Computed values

Fe2Ir4Pt3 (space group C2/m) by PBEsol (remark: not the ground state) => mean distance d_avg of the 12 nearest atoms from the Pt site 2.701 Å